When monoclinic SrAsP2 in C2/m is calculated with r2SCAN, the small-sphere absorption in water over the 400–700 nm range is 7.4 μm²/μm³ and the small-sphere absorption in water over the 700–1350 nm range is 1.8 μm²/μm³.
We ran r2SCAN on cubic CaCu3O4 in Pm-3n (at 600 K) and found that its lattice component of thermal conductivity (κ_l) is 7.1 W/mK, its phonon thermal conductivity of the isotopically pure crystal is 7.2 W/mK, its lattice thermal conductivity at a grain size of 100 nm is 5.7 W/mK, its lattice thermal diffusivity (D_lat) is 1.9 mm²/s, its constant-volume heat capacity is 3.67 MJ/(m³ K) and its heat-capacity-weighted mean anharmonic linewidth relative to frequency (%) is 2.7.
We ran TASK on tetragonal VAg8 in I4/mmm and found that its magnetization M is 0.46 μB/atom.
When a trigonal Li2CeP2 (10-11)/orthorhombic Sb2Se3 (100) stack is calculated with r2SCAN+rVV10 with HSE06 band edges, the VBO (Li2CeP2 relative to Sb2Se3) is -0.06 eV and the CBO (Li2CeP2 relative to Sb2Se3) is 0.03 eV.
We ran r2SCAN+rVV10 with HSE06 band edges on a cubic Si (111)/tetragonal NbO2 (101) stack and found that its VBO (Si relative to NbO2) is 0.554 eV and its CBO (Si relative to NbO2) is 0.153 eV.
When orthorhombic KH2I in Pmmn is calculated with optB88-vdW, the enthalpy of formation is -0.90 eV/atom.
We ran r2SCAN shifted to the HSE06 gap on hexagonal Cs3NaOs2O9 in P6_3/mmc and found that its refractive index at 589 nm (E ⊥ c) is 2.23 and its refractive index for 589 nm light polarised parallel to the c-axis is 0.22.
We ran PBEsol on mazorite (Ba3P2O8) (+2.25% shear strain between [1-100] and [11-20]) and found that its lowest ω_opt(Γ) (< 0 if imaginary) is 56.86 cm-1, its ⟨ε_∞⟩ is 3.383 and its zero-frequency electronic refractive index (directional average) is 1.839. In the lab, unstrained Ba3P2O8 (R-3m) shows a refractive index of 1.645 (at 589 nm, greatest principal value).
We ran r2SCAN with the coupling to phonons on hexagonal ScNb4MoB12 in P6/mmm (spin-orbit: if heavy) and found that its r2SCAN electronic specific heat coefficient γ, including any spin-orbit correction is 34.85 mJ/(mol K²).
We ran derived from HSE06, and from the study of self-trapping (r2SCAN, with the carrier's self-interaction removed), with any spin-orbit correction on rhombohedral TlLa3O6 in R-3 and found that its computed E_g (incl. any SOC shift) − small electron polaron level depth is 1.56 eV.
We ran r2SCAN on hexagonal NbPtSi in P-62m and found that its ε″ (interband, 3 eV) is 14 and its ε″ (interband, 5 eV) is 11.
We ran PBEsol on LT-zirconium molybdate (-1% uniaxial strain along [010]) and found that its low-frequency dielectric constant is 12.5.
We ran PBEsol on monoclinic ScIn4 in P2_1/m and found that its Sc-site bond length averaged over the 12 nearest neighbours is 3.173 angstrom.
We ran r2SCAN on LaGaF6 in Fm-3m and found that its m*_DOS (electrons) is 31 m0, its effective DOS N_c (T = 300 K) is 4.3e+21 per cm³, its gap to the next-higher conduction band is 0.12 eV, its effective mass of a hole (m*_h) is 6.7 m0, its m*_DOS,h is 24 m0 and its VB effective density of states at 300 K is 3e+21 per cm³.
When hexagonal CaPt4In6 in P-6m2 is calculated with r2SCAN, the ε″ (interband, 3 eV) is 9.8 and the ε″ (interband, 5 eV) is 6.2.
We ran r2SCAN+D3(BJ) on a (010)-oriented monoclinic Li3OsO4 surface in C2/m (5.8 Å film) (remark: not the ground state) and found that its largest atomic spin magnetic moment is 1.470 μ_B.